{"formula": "AgGaSn3", "sg": "C2/m", "xc": "r2SCAN meta-GGA", "remark": "metallic, and in good metals electrons carry most of the heat", "K/μ": 5.94, "longitudinal sound velocity [km s⁻¹]": 2.94, "shear-wave speed c_s [km s⁻¹]": 1.09, "average sound speed v_avg [km s⁻¹]": 1.24, "T_Debye [K]": 125, "minimal lattice thermal conductivity (k_min) [W/m·K]": 0.33}
{"formula": "Y2Ir3Ga", "sg": "P63/mmc", "xc": "r2SCAN meta-GGA", "remark": "metallic, and in good metals electrons carry most of the heat", "K/μ": 2.44, "longitudinal sound velocity [km s⁻¹]": 4.61, "shear-wave speed c_s [km s⁻¹]": 2.37, "average sound speed v_avg [km s⁻¹]": 2.66, "T_Debye [K]": 303, "minimal lattice thermal conductivity (k_min) [W/m·K]": 0.76}
{"formula": "ScNi5Sb", "sg": "P4/mmm", "xc": "r2SCAN meta-GGA", "remark": "metallic, and in good metals electrons carry most of the heat", "K/μ": 2.64, "longitudinal sound velocity [km s⁻¹]": 5.34, "shear-wave speed c_s [km s⁻¹]": 2.68, "average sound speed v_avg [km s⁻¹]": 3.01, "T_Debye [K]": 373, "minimal lattice thermal conductivity (k_min) [W/m·K]": 1.0}
{"formula": "Ti2N", "sg": "R-3m", "xc": "r2SCAN meta-GGA", "remark": "metallic, and in good metals electrons carry most of the heat", "K/μ": 2.19, "longitudinal sound velocity [km s⁻¹]": 7.67, "shear-wave speed c_s [km s⁻¹]": 4.09, "average sound speed v_avg [km s⁻¹]": 4.57, "T_Debye [K]": 586, "minimal lattice thermal conductivity (k_min) [W/m·K]": 1.6}
{"formula": "Cr3BO6", "sg": "Pnma", "xc": "r2SCAN+U", "K/μ": 1.78, "longitudinal sound velocity [km s⁻¹]": 8.99, "shear-wave speed c_s [km s⁻¹]": 5.10, "average sound speed v_avg [km s⁻¹]": 5.67, "T_Debye [K]": 805, "minimal lattice thermal conductivity (k_min) [W/m·K]": 2.4}
{"formula": "Sc4RuRh3", "sg": "Pmmm", "xc": "r2SCAN meta-GGA", "remark": "metallic, and in good metals electrons carry most of the heat", "K/μ": 2.21, "longitudinal sound velocity [km s⁻¹]": 5.71, "shear-wave speed c_s [km s⁻¹]": 3.03, "average sound speed v_avg [km s⁻¹]": 3.39, "T_Debye [K]": 397, "minimal lattice thermal conductivity (k_min) [W/m·K]": 1.0}
{"formula": "La6Co2N", "sg": "C2/m", "xc": "r2SCAN+rVV10", "remark": "metallic, and in good metals electrons carry most of the heat", "K/μ": 3.98, "longitudinal sound velocity [km s⁻¹]": 2.41, "shear-wave speed c_s [km s⁻¹]": 1.05, "average sound speed v_avg [km s⁻¹]": 1.18, "T_Debye [K]": 115, "minimal lattice thermal conductivity (k_min) [W/m·K]": 0.27}
{"formula": "PdAu2Sn2Sb2", "sg": "C2/m", "xc": "r2SCAN meta-GGA", "remark": "metallic, and in good metals electrons carry most of the heat", "K/μ": 3.13, "longitudinal sound velocity [km s⁻¹]": 3.49, "shear-wave speed c_s [km s⁻¹]": 1.65, "average sound speed v_avg [km s⁻¹]": 1.86, "T_Debye [K]": 194, "minimal lattice thermal conductivity (k_min) [W/m·K]": 0.46}
{"formula": "Na4SnO3", "sg": "Cc", "xc": "r2SCAN meta-GGA", "K/μ": 1.64, "longitudinal sound velocity [km s⁻¹]": 4.69, "shear-wave speed c_s [km s⁻¹]": 2.72, "average sound speed v_avg [km s⁻¹]": 3.02, "T_Debye [K]": 353, "minimal lattice thermal conductivity (k_min) [W/m·K]": 0.87}
{"formula": "Y2SnBi", "sg": "Cmcm", "xc": "r2SCAN+rVV10", "remark": "metallic, and in good metals electrons carry most of the heat", "K/μ": 1.84, "longitudinal sound velocity [km s⁻¹]": 3.93, "shear-wave speed c_s [km s⁻¹]": 2.20, "average sound speed v_avg [km s⁻¹]": 2.45, "T_Debye [K]": 237, "minimal lattice thermal conductivity (k_min) [W/m·K]": 0.49}
{"formula": "NaYRuH6", "sg": "F-43m", "xc": "r2SCAN meta-GGA", "K/μ": 1.47, "longitudinal sound velocity [km s⁻¹]": 5.65, "shear-wave speed c_s [km s⁻¹]": 3.38, "average sound speed v_avg [km s⁻¹]": 3.74, "T_Debye [K]": 526, "minimal lattice thermal conductivity (k_min) [W/m·K]": 1.5}
{"formula": "SrCa2Mg3", "sg": "P4/mmm", "xc": "r2SCAN meta-GGA", "remark": "metallic, and in good metals electrons carry most of the heat", "K/μ": 1.80, "longitudinal sound velocity [km s⁻¹]": 4.60, "shear-wave speed c_s [km s⁻¹]": 2.60, "average sound speed v_avg [km s⁻¹]": 2.89, "T_Debye [K]": 268, "minimal lattice thermal conductivity (k_min) [W/m·K]": 0.53}
{"formula": "Rb2NpSe3", "sg": "C2/m", "xc": "r2SCAN+rVV10", "K/μ": 1.85, "longitudinal sound velocity [km s⁻¹]": 3.19, "shear-wave speed c_s [km s⁻¹]": 1.78, "average sound speed v_avg [km s⁻¹]": 1.99, "T_Debye [K]": 184, "minimal lattice thermal conductivity (k_min) [W/m·K]": 0.37}
{"formula": "CaPdZn4", "sg": "F-43m", "xc": "r2SCAN meta-GGA", "remark": "metallic, and in good metals electrons carry most of the heat", "K/μ": 1.80, "longitudinal sound velocity [km s⁻¹]": 4.69, "shear-wave speed c_s [km s⁻¹]": 2.65, "average sound speed v_avg [km s⁻¹]": 2.95, "T_Debye [K]": 349, "minimal lattice thermal conductivity (k_min) [W/m·K]": 0.88}
{"formula": "Ni2PdO4", "sg": "Cmmm", "xc": "r2SCAN+U", "K/μ": 1.96, "longitudinal sound velocity [km s⁻¹]": 6.14, "shear-wave speed c_s [km s⁻¹]": 3.38, "average sound speed v_avg [km s⁻¹]": 3.77, "T_Debye [K]": 510, "minimal lattice thermal conductivity (k_min) [W/m·K]": 1.5}
{"formula": "La4AgCu6S10", "sg": "P-1", "xc": "r2SCAN meta-GGA", "remark": "metallic, and in good metals electrons carry most of the heat", "K/μ": 2.57, "longitudinal sound velocity [km s⁻¹]": 4.54, "shear-wave speed c_s [km s⁻¹]": 2.30, "average sound speed v_avg [km s⁻¹]": 2.58, "T_Debye [K]": 284, "minimal lattice thermal conductivity (k_min) [W/m·K]": 0.70}